r2SCAN predicts that SrGa4 (I4/mmm) has a Tc using a Morel–Anderson pseudopotential μ* of 0.10 of 0.14 K and a Tc using a Morel–Anderson pseudopotential μ* of 0.16 of 0.00 K.

PBEsol with spin–orbit coupling predicts that Zr6CuBi2 (P-62m) has a Tc using a Morel–Anderson pseudopotential μ* of 0.10 of 0.41 K and a Tc using a Morel–Anderson pseudopotential μ* of 0.16 of 0.00 K.

PBEsol with spin–orbit coupling predicts that La3 Sn1 Te2 (Immm) has a Tc using a Morel–Anderson pseudopotential μ* of 0.10 of 0.00 K and a Tc using a Morel–Anderson pseudopotential μ* of 0.16 of 0.00 K.